Simulation summary

formula  space group  functional  remark  result
Ca2Ir2I  P-6m2  r²SCAN  -  unit cell volume (Z = 1) 134.8 Å³; volume per atom 26.95 Å³
CePO4  P21/c  GGA-PBEsol  -  conventional cell volume (24 atoms) 296.9 Å³
monoclinic BrCl2Sc  C2/m, #12  LDA  -  unit cell volume 402.2 Å³; number of atoms in the cell 16
tetragonal CrGaNi2  P4/mmm, #123  LDA  -  cell volume V 45.36 Å³; number of atoms in the cell 4
monoclinic Fe2Ir3V  C2/m, #12  r²SCAN  -  volume of the unit cell (Z = 4) 321.1 Å³; volume per atom 13.38 Å³
cubic Sb4Sc3Y  Pm-3m, #221  PET-OMAD-S (machine-learned potential)  -  conventional cell volume (8 atoms) 205.0 Å³
orthorhombic InRbSeTe  Ima2, #46  r2SCAN+rVV10  -  unit cell volume 529.6 Å³; number of formula units Z 4
orthorhombic CdIn5Rh6  Cmmm, #65  r²SCAN  -  volume of the conventional unit cell 393.8 Å³; number of formula units Z 2
monoclinic NaSbS2  C2/c  HSE  -  unit cell volume 394.4 Å³; number of formula units Z 4
Cr3MoFe16Rh4  P-43m  GGA-PBEsol  doubtful  unit cell volume 277.2 Å³; number of atoms in the cell 24
rhombohedral Hf2N3Zr2  R3m, #160  MACE-MPA-0 (machine-learned potential)  -  volume of the unit cell (hexagonal axes) 285.6 Å³; number of atoms in the cell 21; volume per atom 13.60 Å³
monoclinic Al4CuRu  C2/m, #12  PET-OMat-S (machine-learned potential)  doubtful: it relaxed to a cell whose proportions differ from the given one's by over 8%  unit cell volume 171.4 Å³; number of atoms in the cell 12
monoclinic LuNa3O5Sn  C2/m, #12  r²SCAN  -  volume of the unit cell (40 atoms) 499.2 Å³
tetragonal HfPb2Pt5  I4/mmm, #139  LDA  -  unit cell volume 282.5 Å³; number of atoms in the cell 16
hexagonal La4S3Te  P63/mmc, #194  r2SCAN+rVV10  -  unit cell volume (16 atoms) 436.6 Å³
orthorhombic CaCdF4  Pmmn, #59  PBE+D3(BJ)  -  unit cell volume (12 atoms) 162.9 Å³
cubic Li2Sb  F-43m, #216  r²SCAN  -  unit cell volume (12 atoms) 247.7 Å³
trigonal CaO6SnTe  P312, #149  MACE-MPA-0+D3(BJ) (machine-learned potential)  -  conventional cell volume 122.7 Å³; number of formula units Z 1
AgTe  C2/m  optB86b-vdW  -  cell volume 454.9 Å³; number of formula units Z 8; volume per atom 28.43 Å³
V5Ru6Pt  Immm  r²SCAN  -  conventional cell volume 325.9 Å³; number of formula units Z 2
monoclinic AuMo4Pd  P2/m, #10  r²SCAN  -  unit cell volume 189.5 Å³; number of formula units Z 2
cubic CdCs2F6Mo  Fm-3m, #225  GGA-PBE  -  unit cell volume 1000 Å³; number of atoms in the cell 40
PuSb  P4/mmm  MACE-MPA-0 (machine-learned potential)  -  volume of the unit cell (Z = 1) 53.35 Å³
trigonal Ag2AlGaO4  P-3m1, #164  SevenNet-l3i5 (machine-learned potential)  -  cell volume 95.65 Å³; number of formula units Z 1; volume per atom 11.96 Å³